Calculated properties

At the PBEsol level, C15 HfW2 (space group Fd-3m) shows a cell volume of 425.4 Å³ and a number of formula units Z of 8.

At the r2SCAN level, monoclinic mercury chromium plutonium oxide HgCrPuO6 (space group P21/c) shows a cell volume (36 atoms) of 508.7 Å³.

According to vdW-DF3-opt2, orthorhombic intermetallic NbIrCuPt (space group Pmmm) has a cell volume (Z = 1) of 58.60 Å³.

According to r2SCAN, Hf2TiNbN4 (space group I-4m2) has a cell volume of 174.8 Å³ and a number of atoms in the cell of 16.

At the HSE06 level, Nb2RuZn (space group P4/mmm) shows a cell volume of 63.62 Å³ and a number of atoms in the cell of 4.

According to GFN1-xTB (tight binding), zinc-blende InP (space group F-43m) has a cell volume of 213.3 Å³, a number of formula units Z of 4 and a volume per atom of 26.66 Å³.

According to MACE-MPA-0 (machine-learned potential), tetragonal intermetallic Ta5Mn4Ni (space group P4/mmm) has a cell volume (10 atoms) of 143.4 Å³.

According to r2SCAN, tetragonal AlGaNi2Co2Fe2 (space group P-4m2) has a cell volume of 93.84 Å³ and a number of formula units Z of 1.

According to SevenNet-0 (machine-learned potential), tetragonal lanthanum iridium gallium germanide La2Ir4GaGe3 (space group P-4m2) has a cell volume (Z = 1) of 191.1 Å³ and a volume per atom of 19.11 Å³.

At the LDA level, Li3BiSe4 (space group Cmmm) shows a cell volume (Z = 2) of 323.6 Å³.

According to r2SCAN+U, monoclinic sodium thallium iron oxide NaTl2FeO6 (space group P21/c) has a cell volume of 238.6 Å³ and a number of atoms in the cell of 20.

At the r2SCAN level, hexagonal hafnium nitride Hf3N (space group P6322) shows a cell volume (8 atoms) of 139.0 Å³ and a volume per atom of 17.37 Å³.

According to SG4, hexagonal NbB2 has a cell volume of 27.21 Å³, a number of atoms in the cell of 3 and a volume per atom of 9.070 Å³.

At the r2SCAN level, orthorhombic intermetallic Hf3V2In (space group Cmmm) shows a cell volume (12 atoms) of 236.0 Å³.

According to PBE, rhombohedral barium gold bismuth oxide Ba2Au3Bi3O8 (space group R32) has a cell volume (hexagonal axes, Z = 3) of 834.9 Å³.

At the HSE06 level, orthorhombic intermetallic TiAg (space group Pmma) shows a cell volume of 69.49 Å³, a number of formula units Z of 2 and a volume per atom of 17.37 Å³.

According to MACE-MPA-0 (machine-learned potential), In6O (space group R-3m) has a cell volume (hexagonal axes) of 1374 Å³ and a number of formula units Z of 6.

At the r2SCAN level, Ni2Pt2Al3Si5 (space group Fmm2) shows a cell volume (48 atoms) of 708.9 Å³.

At the r2SCAN level, cubic barium cadmium rhenium oxide Ba2CdReO6 (space group Fm-3m) shows a cell volume (Z = 4) of 580.4 Å³.

According to r2SCAN, FePt2 (space group I4/mmm) has a cell volume (Z = 2) of 86.28 Å³.

According to LDA, tetragonal strontium scandium oxide Sr3Sc2O7 (space group I4/mmm) has a cell volume of 329.1 Å³ and a number of atoms in the cell of 24.

At the HSE12s level, orthorhombic intermetallic YAgAl (space group Pnma) shows a cell volume of 261.0 Å³ and a number of atoms in the cell of 12.

At the PBE+D3(BJ) level, HfZrTa2S8 (space group P2/m) shows a cell volume (12 atoms) of 239.6 Å³.

According to r2SCAN, rhombohedral sodium barium palladium oxide NaBa3PdO6 (space group R-3c) has a cell volume (hexagonal axes, Z = 6) of 1051 Å³.